formula; symmetry; system; theory; result
TlPbCuAs2S5; P-1; -; r2SCAN; volume 24.2 Å³ per atom
Zn2Ir; #62; -; r2SCAN; resistivity times mean free path along worst axis 22.5 ×10⁻¹⁶ Ω m²
Sc3AlN4; I4/mmm; -; PBEsol; lowest optical phonon at the zone centre (negative if imaginary) 91.78 cm⁻¹
Ba4As2Se; Cc; neutral Se vacancy; r2SCAN; change of the net moment by a vacancy 0.00 μB